DFT results

MACE-MPA-0 (machine-learned potential) run on Ag₂TeI₄ (I4/m) finished: unit cell volume = 564.2 Å³, number of formula units Z = 2